| Compound | Space group | Method | net magnetic moment per f.u. [μB] |
|---|---|---|---|
| BiTeI | P-3m1 | vdW-DF-cx | 0.00 |
| FeB2 | P6/mmm | rev-vdW-DF2+SOC | 0.61 |